Q: What does r2SCAN+rVV10 give for Rb4AuBr7 (rubidium gold bromide) (#12)?
A: The interband ε2 (0.5 eV) is 0.30, the interband ε2 (0.75 eV) is 0.05, the interband ε2 (1 eV) is 0.02, the interband ε2 (1.25 eV) is 0.03, the interband ε2 (1.5 eV) is 0.27 and the interband ε2 (2 eV) is 0.50.

Q: What does r²SCAN give for intermetallic ZrTiRh2 (#123)?
A: The interband ε2 (0.5 eV) is 42, the interband ε2 (0.75 eV) is 35, the interband ε2 (1 eV) is 41, the interband ε2 (1.25 eV) is 43, the interband ε2 (1.5 eV) is 30 and the interband ε2 (2 eV) is 21.

Q: What does r²SCAN give for LaHgSi (lanthanum mercury silicide) (#63)?
A: The interband ε2 (0.5 eV) is 28, the interband ε2 (0.75 eV) is 26, the interband ε2 (1 eV) is 30, the interband ε2 (1.25 eV) is 32, the interband ε2 (1.5 eV) is 28 and the interband ε2 (2 eV) is 23.

Q: What does r²SCAN give for intermetallic Au2GaBi (#59)?
A: The interband ε2 (3 eV) is 8.5 and the interband ε2 (5 eV) is 5.5.